Simulation summary

crystal  symmetry  theory  remark  result
TiZnS2Cl2  P-3m1  HSEsol  -  unit-cell volume 126.4 Å³; number of formula units Z 1; volume per atom 21.06 Å³
BaS3  P-42_1m  DFT (r2SCAN)  -  unit-cell volume 200.9 Å³; number of formula units Z 2; volume per atom 25.12 Å³
ordered Mg0.75Hg0.25Se  P-43m  DFT (PBEsol)  -  conventional cell volume 214.4 Å³; number of atoms in the cell 8
ordered Ge0.25Si0.75C  R3m  DFT (PBEsol)  -  volume of the unit cell (hexagonal axes) 261.6 Å³; number of atoms in the cell 24
CsMoO2F3  Imma  DFT (PBE)  -  conventional cell volume 554.4 Å³; number of atoms in the cell 28
YSc4InN6  P3m1  TPSSh  -  conventional cell volume (12 atoms) 145.8 Å³
GaAlIn2P3As  Cm  PET-OMat-S+D3(BJ) (machine-learned potential)  -  volume of the unit cell 374.2 Å³; number of formula units Z 2
LuCdF5  P21/c  PBE0  -  unit cell volume (Z = 4) 352.8 Å³
LiNbO3-type NiTiO3  -  DFT (PBEsol)  not the ground state  unit cell volume (hexagonal axes) 294.4 Å³; number of formula units Z 6
PbSiGe6  I-4  DFT (LDA)  -  unit cell volume (16 atoms) 369.8 Å³
HfMgO3  I4/mcm  SevenNet-0 (machine-learned potential)  -  volume of the conventional unit cell (20 atoms) 250.0 Å³
Rh2CaBaH6  Fm-3m  DFT (PBEsol)  -  unit cell volume 422.4 Å³; number of formula units Z 4; volume per atom 10.56 Å³
BaF2  P-62m  BLYP  -  volume of the conventional unit cell (9 atoms) 170.1 Å³
Hf2PdSb3  P-4m2  DFT (r2SCAN)  -  conventional cell volume (6 atoms) 132.8 Å³
CdPb3S4  Imm2  optB88-vdW  -  volume of the conventional unit cell (Z = 2) 425.0 Å³; volume per atom 26.56 Å³
WReS2Te2  P-6m2  PBE+D3(BJ)  -  unit cell volume 119.5 Å³; number of formula units Z 1